Simulation summary

We ran MS0 on Al3AsSb2 (space group P3m1) and found that its cell volume is 164.9 Å³ and its number of formula units Z is 1.
We ran r²SCAN+U on Mn2ScOsO6 (manganese scandium osmium oxide) (space group R3, #146) and found that its unit cell volume (hexagonal axes, 30 atoms) is 339.9 Å³.
We ran rVV10 on alpha-PbO (space group P4/nmm) and found that its cell volume V (4 atoms) is 83.11 Å³.
We ran r²SCAN on dioptase (CuSiO3·H2O) and found that its conventional cell volume (hexagonal axes) is 1426 Å³ and its number of formula units Z is 18.